Computed values

r2SCAN+rVV10 run on a-Si-Te-Sn (39 at.% Te and 15 at.% Sn, balance Si) (remark: a learned potential made the glass; this method failed its lab check; its conductivities tend to be low) finished: Allen-Feldman thermal conductivity (600 K) = 0.164 W/(m K)